{"compound": "H-LaBO3", "method": "DD-r2SCANH with spin-orbit coupling", "excess of the least direct gap over the band gap by DD-r2SCANH [eV]": 0.29}
{"compound": "Cu3NbSe2S2", "space_group": "Cmm2", "method": "DD-r2SCANH with spin-orbit coupling", "excess of the least direct gap over the band gap by DD-r2SCANH [eV]": 0.50}
{"compound": "Na2TlAgF6", "space_group": "R3", "method": "DD-r2SCANH with spin-orbit coupling", "excess of the least direct gap over the band gap by DD-r2SCANH [eV]": 0.00}
{"compound": "Ca2Ga2O5", "space_group": "Ima2", "method": "DD-r2SCANH with spin-orbit coupling", "excess of the least direct gap over the band gap by DD-r2SCANH [eV]": 0.00}
{"compound": "Zn4P2Se", "space_group": "I-4m2", "method": "DD-r2SCANH with spin-orbit coupling", "excess of the least direct gap over the band gap by DD-r2SCANH [eV]": 0.00}
{"compound": "CsBiP2S6", "space_group": "P2_1", "method": "DD-r2SCANH with spin-orbit coupling", "excess of the least direct gap over the band gap by DD-r2SCANH [eV]": 0.07}
{"compound": "Zr3GeO8", "space_group": "I-42m", "method": "DD-r2SCANH with spin-orbit coupling", "excess of the least direct gap over the band gap by DD-r2SCANH [eV]": 0.19}
{"compound": "Li2BaSnS4", "space_group": "I-42m", "method": "DD-r2SCANH with spin-orbit coupling", "excess of the least direct gap over the band gap by DD-r2SCANH [eV]": 0.00}